First-principles data

| compound | space group | case | theory | remark | result |
|---|---|---|---|---|---|
| C₉H₁₀ClCuNO₃P | P-1 | - | r2SCAN+rVV10 shifted to the HSE06 gap | - | refractive index at long wavelengths 1.84; electronic permittivity 3.40; refractive index at 589 nm 1.92; birefringence at long wavelengths 0.431; birefringence at 589 nm 0.513; Abbe number 14 |
| elpasolite Cs₂NaErF₆ | - | - | r2SCAN meta-GGA | - | shear modulus 21.3 GPa; Young's modulus 54.0 GPa; Poisson ratio 0.27; density 5.22 g/cm³; hydrostatic bulk modulus 38.8 GPa; universal anisotropy index 0.02 |
| ScVO3 | Pnma | start: r²SCAN | G0W0 from r2SCAN | - | splitting of the conduction edge between the spins by G0W0 from r2SCAN 0.99 eV; splitting of the valence edge between the spins by G0W0 from r2SCAN 3.54 eV |
| RuMo2Se4 | P-1 | electrons | r2SCAN + SOC | The undoped crystal's own electrons and holes change the coefficient by 10 μV/K or more up to 10¹⁸ per cm³ at 600 K and up to 10¹⁹ at 900 K, and the second set's often at heavier doping and lower temperature too. Those values hang on the gap, and on giving electrons and holes the same relaxation time. r2SCAN usually makes a gap too narrow. HSE06 gives these bands a gap of 0.85 eV | Seebeck coefficient at 900 K (doping 1e+18 per cm³) -57 μV/K; Seebeck coefficient at 900 K (doping 1e+19 per cm³) -247 μV/K; Seebeck coefficient at 900 K (doping 1e+20 per cm³) -288 μV/K; Seebeck coefficient at 900 K (doping 1e+21 per cm³) -118 μV/K |
| Hf₂ZrO | Cc | - | r2SCAN meta-GGA | - | energy of formation -1.48 eV per atom |
| BaLa₂TiO₆ | R3 | - | PBEsol+U | - | mean electronic relative permittivity 4.821; long-wavelength refractive index (mean over directions) 2.196; birefringence (extraordinary less ordinary index) -0.091 |
| LiN₃O₄·2H₂O | C2/c | - | r2SCAN+rVV10 | - | bulk modulus 24 GPa |
| P₄SO₆ | P2₁/c | - | DFT-LDA | - | mean electron mass 1.49 electron masses |